Compound  Symmetry  Functional  Result
Pb3Tc4O12  P4/mmm  DFT-r2SCAN  cell volume (19 atoms) 242.2 Å³
gallium tantalate  #26  DFT-PBE  cell volume (Z = 2) 152.2 Å³
In2AlP3  #119  r2SCAN+rVV10  cell volume (12 atoms) 283.8 Å³
zeta-Fe2N-type ditungsten carbide  -  PET-OMAD-S (machine-learned potential)  cell volume (Z = 4) 148.0 Å³
silica  #141  optB88-vdW  cell volume 105.0 Å³; number of atoms in the cell 12
BiScSnO6  #30  r2SCAN+rVV10  cell volume (36 atoms) 441.0 Å³
BaCuTeF  #129  revPBE+D3  cell volume 178.5 Å³; number of atoms in the cell 8
TiAg2Al  Fm-3m  EAM (force field)  cell volume (Z = 4) 286.9 Å³; volume per atom 17.93 Å³
Cs4Nb4Mo3O14  #174  DFT-r2SCAN  cell volume 380.5 Å³; number of atoms in the cell 25
NiCu2Al3  #123  DFT-PBEsol  cell volume 74.79 Å³; number of formula units Z 1
SnGe5Si  P-1  DFT-r2SCAN  cell volume 1005 Å³; number of formula units Z 6
rhombohedral Bi  R-3m  DFT-PBEsol  cell volume (hexagonal axes) 206.5 Å³; number of atoms in the cell 6; volume per atom 34.42 Å³